We ran r²SCAN on monoclinic HfNiPZr (space group P21/m) and found that its M_tot is 0.00 μB per formula unit.

When CaGeSe2 (space group Pm) is calculated with r2SCAN+rVV10, the M_tot is 0.00 μB per formula unit.

We ran r2SCAN+U on orthorhombic O9V4 (space group Pnma) (remark: the magnetic order is undecided) and found that its M_tot is 2.00 μB per formula unit.

When tetragonal Ge3La2MgRh4 (space group P-4m2) is calculated with r²SCAN, the M_tot is 0.00 μB per formula unit.

We ran r2SCAN+U on triclinic FeMn2O6W (space group P1) and found that its M_tot is 4.0 μB per formula unit.

We ran MS-PBEl on ZnNi5 (space group P-62m) and found that its M_tot is 2.44 μB per formula unit.

When cubic NSc3Zn3 (space group Fd-3m) is calculated with r²SCAN, the M_tot is 0.00 μB per formula unit.

We ran r²SCAN on cubic HPd3Tl (space group Pm-3m) and found that its M_tot is 0.00 μB per formula unit.